| compound | space group | case | functional | remark | mean electron effective mass [electron masses] |
|---|---|---|---|---|---|
| TlPd2Se3 | P-3m1 | - | r2SCAN meta-GGA | - | 0.32 |
| ordered W$_{0.75}$Mo$_{0.25}$O$_{3}$ | I4mm, #107 | pressurized to 3 GPa | r2SCAN meta-GGA | doubtful | 0.27 |
| BaSbAsO$_{6}$ | P312, #149 | - | HSE06 hybrid DFT | - | 0.43 |
| Bi(TeO$_{3}$)F | Pca2$_{1}$, #29 | - | r2SCAN meta-GGA | - | 1.70 |